{"compound": "cuprite (dicopper oxide)", "system": "Mg_Cu–H_i", "method": "HSE06", "remark": "the host may rearrange around Mg_Cu–H_i(+1)", "total magnetization for charge state q = +1 [μ_B]": 1}
{"compound": "Hg3Cd4Te6I2", "space_group": "P3m1", "method": "r2SCAN", "cell volume per atom [A^3/atom]": 36.7}
{"compound": "scheelite-type barium molybdate", "space_group": "I41/a", "system": "point defect C_O, in the growth regime where the defect forms most readily", "method": "r²SCAN with HSE06 band edges", "remark": "further charges may be stable", "defect formation energy E^f for a mid-gap Fermi level [eV]": 3.72}
{"compound": "Hf4TaZn3", "space_group": "P4/mmm", "method": "r2SCAN", "elastic constant C11 [GPa]": 150, "elastic constant C12 [GPa]": 122, "elastic constant C13 [GPa]": 116, "elastic constant C33 [GPa]": 150, "elastic constant C44 [GPa]": 94.0, "elastic constant C66 [GPa]": 71.1}
{"compound": "Li4MnRhO6", "space_group": "C2", "method": "r²SCAN+U", "hole mass 5° off [10−1] [m_e]": 2.7, "hole mass 5° off [101] [m_e]": 3.4, "effective mass of holes in the b direction [m_e]": 5.4}
{"compound": "erbium metal (Er)", "space_group": "P63/mmc", "system": "single manganese impurity atom", "method": "r2SCAN", "remark": "it replaces Er; 4f moments left out", "enthalpy of solution from the pure element [eV]": 0.59, "E_sol at the solubility limit [eV]": 0.76, "relaxation volume ΔV_rel [Å³ per solute atom]": -16.3, "μ_solute [μ_B]": -4.4}
{"compound": "VSbO2Br", "space_group": "P21/m", "method": "r²SCAN+U shifted to the HSE06 gap", "refractive index in the long-wavelength limit": 2.14, "high-frequency dielectric constant": 4.57, "n at 589 nm": 2.22, "Δn (long-wavelength limit)": 0.116, "589 nm birefringence": 0.126, "νd": 18}
{"compound": "(1 0 0)-oriented V3WC4 surface", "space_group": "Pm-3m", "method": "r2SCAN", "surface energy [J/m2]": 1.32}
{"compound": "TlMo3Se3", "space_group": "P63/m", "method": "r2SCAN", "ε″ (interband, 3 eV)": 14, "ε″ (interband, 5 eV)": 14}
{"compound": "(0001)-oriented Ta5Ir3O surface", "space_group": "P63/mcm", "method": "r2SCAN", "surface energy [J/m2]": 2.49}
{"compound": "Mo2Ir3B5", "space_group": "Imm2", "method": "r2SCAN", "abs. cross section per particle volume (small sphere in water, 400–700 nm) [μm²/μm³]": 11, "abs. cross section per particle volume (small sphere in water, 700–1350 nm) [μm²/μm³]": 4.5}
{"compound": "Ti2NiPtGa2", "space_group": "P-6m2", "method": "r2SCAN", "worst-axis resistivity scaling figure of merit ρ0 × λ [×10⁻¹⁶ Ω m²]": 20.4}
{"compound": "Pb8SSe7", "space_group": "Pmmm", "system": "neutral S interstitial, 32-atom cell", "method": "LC-ωPBE", "calculated largest Eg near the Fermi energy [eV]": 5.316, "calculated electronic gap between occupied and empty levels [eV]": 5.316}
{"compound": "CsK2TlCl4", "space_group": "P2/m", "system": "(001) in-plane biaxial strain of +2.4%", "method": "OFR2", "cell volume per atom [A^3/atom]": 33.3}
{"compound": "MgGeP2 (001)/GaAs (110) stack, lattice match 2", "method": "r²SCAN+rVV10 with HSE06 band edges", "VBO (MgGeP2 relative to GaAs) [eV]": -0.547, "CBO (MgGeP2 relative to GaAs) [eV]": 0.232}
{"compound": "Y6PdP2Se3", "space_group": "C2/m", "method": "r2SCAN", "reflectivity (450 nm) [%]": 26, "reflectivity (550 nm) [%]": 21, "reflectivity (633 nm) [%]": 24, "reflectivity (650 nm) [%]": 26}